DFT results

compound; symmetry; functional; result
MgTiPtZn; F-43m; r²SCAN; "first-order pressure coefficient of the electronic gap 16.9 meV/GPa; theoretical bandgap volume deformation potential α_V -2.38 eV; theoretical volume deformation potential of the minimum direct band gap -2.79 eV; bulk modulus −V(∂P/∂V) 140 GPa"
K2TiSi3O9·H2O; P212121; r²SCAN; "first-order pressure coefficient of the electronic gap 35.6 meV/GPa; theoretical bandgap volume deformation potential α_V -2.00 eV; theoretical volume deformation potential of the minimum direct band gap -2.02 eV; bulk modulus −V(∂P/∂V) 56.3 GPa"
AgAsO6Sb; C2/c; r²SCAN; "first-order pressure coefficient of the electronic gap -9.4 meV/GPa; theoretical bandgap volume deformation potential α_V 0.92 eV; theoretical volume deformation potential of the minimum direct band gap 0.26 eV; log-log slope of magnetic moment versus volume -0.09; bulk modulus −V(∂P/∂V) 98.3 GPa"
Ba6W2ON6; R-3; r²SCAN; "first-order pressure coefficient of the electronic gap 1.8 meV/GPa; theoretical bandgap volume deformation potential α_V -0.09 eV; theoretical volume deformation potential of the minimum direct band gap 0.08 eV; bulk modulus −V(∂P/∂V) 53.5 GPa"
Ba4BiBrTe2; I4/mmm; r²SCAN+rVV10; "first-order pressure coefficient of the electronic gap -104 meV/GPa; theoretical bandgap volume deformation potential α_V 2.99 eV; theoretical volume deformation potential of the minimum direct band gap 3.05 eV; bulk modulus −V(∂P/∂V) 28.9 GPa"
AlS4ScZn; Imma; r²SCAN; "first-order pressure coefficient of the electronic gap -22.7 meV/GPa; theoretical bandgap volume deformation potential α_V 1.96 eV; theoretical volume deformation potential of the minimum direct band gap 1.96 eV; bulk modulus −V(∂P/∂V) 86.5 GPa"
CuS2Sc; P3m1; r²SCAN; "first-order pressure coefficient of the electronic gap -15.1 meV/GPa; theoretical bandgap volume deformation potential α_V 1.37 eV; theoretical volume deformation potential of the minimum direct band gap -0.25 eV; bulk modulus −V(∂P/∂V) 91.0 GPa"
Br9K3Ti2; P2_1; r²SCAN+U+rVV10; "first-order pressure coefficient of the electronic gap -57.9 meV/GPa; theoretical bandgap volume deformation potential α_V 0.88 eV; theoretical volume deformation potential of the minimum direct band gap 0.88 eV; log-log slope of magnetic moment versus volume 0.12; bulk modulus −V(∂P/∂V) 15.1 GPa"
C10H18BrNO4S; P2_1; r²SCAN+rVV10; "first-order pressure coefficient of the electronic gap 16.5 meV/GPa; theoretical bandgap volume deformation potential α_V -0.28 eV; theoretical volume deformation potential of the minimum direct band gap -0.20 eV; bulk modulus −V(∂P/∂V) 17.0 GPa"
Ca2Mn2Si4O11(OH)4·2H2O; C2; r²SCAN+U; "first-order pressure coefficient of the electronic gap -18.9 meV/GPa; theoretical bandgap volume deformation potential α_V 1.44 eV; theoretical volume deformation potential of the minimum direct band gap 1.48 eV; log-log slope of magnetic moment versus volume 0.11; bulk modulus −V(∂P/∂V) 76.2 GPa"
O6Sb2W; P2_1; r²SCAN; "first-order pressure coefficient of the electronic gap -86.8 meV/GPa; theoretical bandgap volume deformation potential α_V 4.69 eV; theoretical volume deformation potential of the minimum direct band gap 4.66 eV; bulk modulus −V(∂P/∂V) 54.0 GPa"
Cl18Nb6Tl2V; R-3; r²SCAN+U; "first-order pressure coefficient of the electronic gap -17.0 meV/GPa; theoretical bandgap volume deformation potential α_V 0.55 eV; theoretical volume deformation potential of the minimum direct band gap 0.41 eV; log-log slope of magnetic moment versus volume -0.02; bulk modulus −V(∂P/∂V) 32.4 GPa"
O1-nickel(IV) oxide; P-3m1; r²SCAN+U+rVV10; "first-order pressure coefficient of the electronic gap -73.6 meV/GPa; theoretical bandgap volume deformation potential α_V 3.17 eV; theoretical volume deformation potential of the minimum direct band gap 2.56 eV; bulk modulus −V(∂P/∂V) 43.1 GPa"
Bi4MgS7; Cm; r²SCAN+rVV10; "first-order pressure coefficient of the electronic gap -37.1 meV/GPa; theoretical bandgap volume deformation potential α_V 1.40 eV; theoretical volume deformation potential of the minimum direct band gap 1.40 eV; bulk modulus −V(∂P/∂V) 37.8 GPa"
C22H28F2O9; C2; r²SCAN+rVV10; "first-order pressure coefficient of the electronic gap -143 meV/GPa; theoretical bandgap volume deformation potential α_V 1.87 eV; theoretical volume deformation potential of the minimum direct band gap 1.84 eV; bulk modulus −V(∂P/∂V) 13.1 GPa"
TiRuIrAl; F-43m; r²SCAN; "first-order pressure coefficient of the electronic gap -5.8 meV/GPa; theoretical bandgap volume deformation potential α_V 1.42 eV; theoretical volume deformation potential of the minimum direct band gap -1.50 eV; bulk modulus −V(∂P/∂V) 246 GPa"